First-principles data

[r2SCAN with spin–orbit coupling] MnRhPdPt [Pmmm]: MAE per unit volume = 2.25 MJ/m³, E_MAE = 0.81 meV per magnetic atom
[r2SCAN+U] Na3Li3Ti2F12 [P-1]: ΔE to next VB (same spin) = 0.00 eV
[r²SCAN] ThMgGe2 [I4/mmm]: worst-axis ρ0λ = 310 ×10⁻¹⁶ Ω m²
[r2SCAN shifted to the HSE06 gap] K3Cu2PdF9 [P4/mmm]: direct absorption edge (α = 1 μm⁻¹) = 3.32 eV, calculated blueshift of the absorption onset from the bandgap = 0.11 eV, direct absorption edge (α = 10 μm⁻¹) = 4.23 eV, direct absorption coefficient at 589 nm = 0.00 per μm, ideal PCE at 0.5 μm absorber thickness (direct transitions only) = 1.8 %
[r²SCAN] AgInS2 [R-3m]: calculated smallest direct band-gap energy Eg,dir = 0.43 eV [experiment: AgInS2 (chalcopyrite, I-42d): band gap 1.9 eV (direct, at unspecified low temperature, electroreflectance)]
[HISS] Pb4SnS5 [I4/m], (110) surface, 13.1 Å film: calculated minimum direct energy gap = 1.926 eV
[r²SCAN] argyrodite Li6O(PO4)Br, (110) surface, terminated by 2 Li over O, from the bulk band edges: VBM depth below vacuum = 6.15 eV
[HSE] CsYCoSe3 [Cmcm]: calculated smallest direct band-gap energy Eg,dir = 2.35 eV
[r²SCAN] RbBiGeO4 [P21/m]: a-axis electron effective mass = 0.72 m0, electron mass parallel to the b-axis = 1.2 m0, electron effective mass perpendicular to the ab plane = 47 m0
[r²SCAN] LaMg2VN4 [Pmn21], at 300 K: median velocity of phonons carrying heat along the best-conducting direction = 2.6 km s⁻¹, median lifetime of heat-carrying phonons along the direction of highest thermal conductivity = 23 ps
[r2SCAN+U+rVV10] RbVBr5 [Imm2]: distance to the convex hull = 156 meV atom⁻¹, ρ_calc = 3.20 g/cm^3
[mBJ] Al2BP2As [P3m1]: harmonic mean of the directional hole effective masses = 0.338 m0
[r²SCAN] SrFeIrO6 [P312]: maximum local moment m_max = 2.16 μB, μ0M = 0.00 T
[rVV10] Ga8TeSe5S2 [P1]: a = 3.844 Å, cell length b = 6.636 Å, lattice parameter c = 16.60 Å
[HSE] GdTaxNb1−xO4 (x = 0.125) [C2/c], random mixed crystal: calculated band gap = 5.27 eV
[r²SCAN] Zr3NiIr2Ga3 [P-62m]: CIELAB lightness = 76, CIELAB a* = 3, CIELAB b* (+ yellow, − blue) = -2, C* (CIELAB color) = 3
[r²SCAN] Ti4Mn3Al [P4/mmm]: calculated band gap = 0.00 eV
[r²SCAN] potassium osmate(VI) (K2OsO4) [C2/m]: distance to the convex hull = 64 meV atom⁻¹, atomization energy per atom = 4.54 eV per atom, ρ_calc = 4.35 g/cm^3, ΔHf (incl. SOC) = -1.511 eV per atom
[r²SCAN] ScPdGa [Pnma], (210) surface: work function Φ = 3.83 eV
[r²SCAN] HfZr2Ni2Pd2Sb4 [Pm]: elastic tensor component C44 = 46.0 GPa, elastic tensor component C66 = 46.7 GPa, elastic tensor component C46 = -2.7 GPa
[r²SCAN] ScZrZnAl [P4mm]: B = 96.5 GPa
[r²SCAN] Hf2Ir6B [Fm-3m]: bare plasma frequency ωpl = 4.33 eV, √⟨v_F²⟩ = 5.64 ×10⁵ m/s, interconnect figure of merit ρλ = 15.0 ×10⁻¹⁶ Ω m²
[r²SCAN] M′-neodymium orthotantalate: average phonon frequency of the Nd atoms = 149 1/cm, average phonon frequency of the Ta atoms = 185 1/cm, average phonon frequency of the O atoms = 448 1/cm
[GGA-PBEsol] cubic Mn2RuSn [F-43m] (remark: doubtful: the cells may be in different spin or electronic states, so their differences needn't come from the stated change): lowest q = 0 optical phonon frequency ν_opt (minus sign if imaginary) = 136.2 1/cm
[r2SCAN+rVV10] Tl3GdI6 [C2]: μ0M = 0.18 T
[TPSSh] MgBe5S2Te4 [P3m1], +3% uniaxial strain along [0001], other dimensions held: calculated minimum direct energy gap = 1.534 eV, E_strained − E_unstrained = 7.909 meV atom⁻¹, uniaxial tensile stress (negative in compression) = 3.930 GPa
[r²SCAN] Y3Pt4Ge4 [C2/m], neutral Ge vacancy (3-fold site), 33-atom cell: near-Fermi-level density of states (DOS, window half-width ≈ 0.4 eV) = 0.364 states/eV per atom
[MACE-MPA-0 (machine-learned potential)] thortveitite-type scandium digermanate, Ti substituting for Ge, 1 in 6: substitutional energy = -4.19 eV
[a learned potential, harmonic, on a structure that the potential relaxed and DFT didn't] MgMnF6 [R-3]: wavenumber of the lowest-lying q = 0 optical phonon computed with an ML potential (negative for an unstable mode) = 126 1/cm, maximum phonon frequency at Γ from a machine-learned interatomic potential (no NAC) = 666 1/cm, phonon ω_min over cell-doubling q (ML potential, < 0 if imaginary) = 87 1/cm, largest imaginary phonon frequency from a machine-learning potential (given as negative, 0 if none) = 0 1/cm, maximum phonon frequency (machine-learning potential) = 759 1/cm, first moment of the normalised phonon DOS from a machine-learned potential = 344 1/cm
[the study of adsorption in HSE06+D4 (starting from r2SCAN's structures)] Y5Ti3N8 [R-3m], (01-12) surface (remark: on one of two sides that nearly tie): O adsorption energy (HSE06+D4) = -0.78 eV
[mBJ] Ga2Al4P5As [Cm], +2% biaxial strain in the (001) plane: harmonic mean of the directional hole effective masses = 0.376 m0
[r2SCAN with spin–orbit coupling] stannous oxalate (SnC2O4) [C2/c], hole-type charge carriers: absolute Seebeck coefficient S(T = 300 K) at doping level N = 1e+18 cm⁻³ = 728 uV/K, absolute Seebeck coefficient S(T = 300 K) at doping level N = 1e+19 cm⁻³ = 530 uV/K, absolute Seebeck coefficient S(T = 300 K) at doping level N = 1e+20 cm⁻³ = 332 uV/K, absolute Seebeck coefficient S(T = 300 K) at doping level N = 1e+21 cm⁻³ = 140 uV/K